Calculated properties

According to r²SCAN+rVV10, TlNiF6 (R-3) has a volume of the conventional unit cell (hexagonal axes, Z = 3) of 298.0 Å³.
At the DFT-PBEsol level, monoclinic GeSi2O6 (C2/c) shows a volume of the conventional unit cell (Z = 4) of 394.7 Å³.
According to r²SCAN+rVV10, tetragonal AcSbS3 (I4/mcm) has a volume of the conventional unit cell (Z = 4) of 516.4 Å³.
According to r²SCAN+D3(BJ)-ATM, cubic Pd2P (Fm-3m) has a volume of the conventional unit cell (12 atoms) of 182.3 Å³.